DFT results

| crystal | space group | theory | result |
|---|---|---|---|
| cadmium zinc telluride (CdZnTe2) | P3m1, No. 156 | bond-order (force field) | cell volume V 122.8 Å³; number of formula units Z 1; volume per atom 30.70 Å³ |
| intermetallic NbMo | P4/nmm, No. 129 | r²SCAN+SOC | cell volume V (Z = 4) 133.4 Å³; volume per atom 16.67 Å³ |
| barium gold phosphide (Ba7Au4P) | Cm, No. 8 | r²SCAN | cell volume V (24 atoms) 966.0 Å³ |
| intermetallic RuCuAl2 | P4/mmm, No. 123 | r²SCAN+SOC | cell volume V (4 atoms) 52.56 Å³; volume per atom 13.14 Å³ |
| Sn3S2Se | C2/c, No. 15 | WC | cell volume V (24 atoms) 587.0 Å³; volume per atom 24.46 Å³ |
| Fe6GeTe6S2 | C222, No. 21 | r²SCAN | cell volume V (Z = 2) 781.2 Å³ |
| In4AlAs4Sb | R3m, No. 160 | PET-MAD-S 1.6 (machine-learned potential) | cell volume V (hexagonal axes) 858.4 Å³; number of atoms in the cell 30 |
| Ga6N2P3Sb | Pm | MACE-MPA-0 (machine-learned potential) | cell volume V (Z = 1) 223.6 Å³; volume per atom 18.64 Å³ |
| chromium nickel boride (Cr2NiB2) | Immm, No. 71 | r²SCAN | cell volume V (Z = 2) 86.72 Å³ |
| AlGa3Sb4O16 | C2, No. 5 | PBEsol | cell volume V 506.7 Å³; number of formula units Z 2; volume per atom 10.56 Å³ |
| cesium yttrium titanium oxide (Cs2Y2Ti3O10) | P-1, No. 2 | r²SCAN+U+rVV10 | cell volume V 948.6 Å³; number of atoms in the cell 68 |
| TaSi3C2Ge2 | P3m1, No. 156 | LDA | cell volume V 114.7 Å³; number of formula units Z 1; volume per atom 14.33 Å³ |
| lead mercury sulfide (Pb4HgS5) | I4/mmm, No. 139 | PBEsol | cell volume V 496.8 Å³; number of formula units Z 2 |
| BeGa2SiN4 | I-42m, No. 121 | LDA | cell volume V (16 atoms) 157.0 Å³ |
| intermetallic TiRu | P-6m2, No. 187 | PET-MAD-S 1.6 (machine-learned potential) | cell volume V (Z = 1) 30.08 Å³; volume per atom 15.04 Å³ |
| Ca2YAu3 | Cmmm | r²SCAN | cell volume V 279.4 Å³; number of formula units Z 2; volume per atom 23.28 Å³ |
| Ba16Zr3Ti12IrO48 | R3m, No. 160 | r²SCAN | cell volume V (hexagonal axes, 240 atoms) 3202 Å³ |
| scrutinyite (PbO2) | - | PBEsol | cell volume V (Z = 4) 164.1 Å³ |
| magnesium zirconium oxide (Mg6ZrO8) | Fm-3m, No. 225 | PBEsol+U+D3(BJ)-ATM | cell volume V 618.2 Å³; number of formula units Z 4 |
| Al4Ge4Te3S | Pm, No. 6 | r²SCAN+D3(BJ) | cell volume V (12 atoms) 320.1 Å³ |
| zinc-blende HgO | - | r²SCAN | cell volume V 143.8 Å³; number of formula units Z 4; volume per atom 17.98 Å³ |
| Ta2NbSe6H3 | Cm, No. 8 | PET-MAD-S 1.6+D3(BJ) (machine-learned potential) | cell volume V (Z = 2) 402.9 Å³ |
| HfO2 | P42/nmc | vdW-DF-cx | cell volume V (6 atoms) 66.22 Å³ |
| lutetium aluminum gallium nitride (Lu2Al2GaN5) | R-3m, No. 166 | SevenNet-l3i5 (machine-learned potential) | cell volume V (hexagonal axes) 319.2 Å³; number of atoms in the cell 30 |
| hafnium vanadium carbide (HfV2C) | I4/mmm, No. 139 | r²SCAN | cell volume V (8 atoms) 109.4 Å³; volume per atom 13.67 Å³ |
| Cs3BiSbBr9 | P3m1, No. 156 | r²SCAN+D3(BJ) | cell volume V (14 atoms) 528.5 Å³; volume per atom 37.75 Å³ |
| rock-salt GaP | Fm-3m, No. 225 | GFN1-xTB (tight binding) | cell volume V (8 atoms) 149.2 Å³ |
| alpha-PbO | P4/nmm | LDA | cell volume V 75.56 Å³; number of atoms in the cell 4 |
| B2 ScRu | - | PBEsol | cell volume V (Z = 1) 31.76 Å³ |
| SrTa2O6 | P4/mmm | PET-OMAD-S (machine-learned potential) | cell volume V (Z = 1) 122.8 Å³ |
| Mg4HfSn4GeF30 | P1, No. 1 | r²SCAN | cell volume V (Z = 1) 562.0 Å³ |
| Zr4Mo4Al3Ga | Amm2 | HSE12+SOC | cell volume V 429.2 Å³; number of atoms in the cell 24 |